Computed values

Q: What does the RPA on formation and cohesion (on r2SCAN's orbitals) give for CoAl6 in Cmcm?
A: The atomisation energy per atom within the random phase approximation (RPA) is 3.54 eV per atom.